DFT results

* rhombohedral Fe2GaNi2 (R-3m): r2SCAN total spin moment 6.68 μB/formula unit
* monoclinic CoO9Sb2Sr3 (C2/m): r²SCAN+U+rVV10 total spin moment 0.00 μB/formula unit
* trigonal Hf6MgN3S6 (P-31m): OFR2 total spin moment 0.00 μB/formula unit
* tetragonal B2CMn2Y (I4/mmm): r2SCAN total spin moment 0.00 μB/formula unit
* orthorhombic Mg2O4Si (Cmc2_1): r2SCAN total spin moment 0.00 μB/formula unit
* cubic OSnTi3 (Pm-3m): r²SCAN+rVV10 total spin moment 3.26 μB/formula unit
* cubic Co2GaTa (Fm-3m): r2SCAN total spin moment 2.0 μB/formula unit
* trigonal BaBiTl (P3m1): r²SCAN+rVV10 total spin moment 0.00 μB/formula unit
* hexagonal Hg5La (P-62m): r2SCAN total spin moment 0.00 μB/formula unit
* monoclinic Al3Si2Y2 (C2/m): r2SCAN total spin moment 0.00 μB/formula unit
* Zr4FeN2 (Cmcm): r2SCAN total spin moment 0.00 μB/formula unit
* Au2TaF3 (P21/m): r2SCAN total spin moment 0.00 μB/formula unit
* rhombohedral In2MgNa2S5 (R3m): r²SCAN+rVV10 total spin moment 0.00 μB/formula unit
* tetragonal ClCsO4 (P4_2/nmc): r2SCAN total spin moment 0.00 μB/formula unit
* monoclinic C5Sc3Ti3 (Cm): r2SCAN (remark: the magnetic order is undecided) total spin moment 0.97 μB/formula unit
* Pt3FeNi4 (Pmm2): PBEsol (remark: another spin order may be lower) total spin moment 6.46 μB/formula unit